DFT-r2SCAN gives In1 N6 Sc3 Zr2 (space group No. 164) a net moment per formula unit of 0.00 μB. DFT-r2SCAN predicts that Ag1 Cs1 F6 Rh1 (space group No. 149) has a magnetic moment of 0.00 μB/formula unit. DFT-r2SCAN predicts that As4 Ir3 La2 Pt1 (space group No. 115) has a total spin moment per formula unit of 0.00 μB. DFT-r2SCAN predicts that N9 O1 Si5 Y3 (space group No. 57) has a total spin moment of 0.00 μB/formula unit.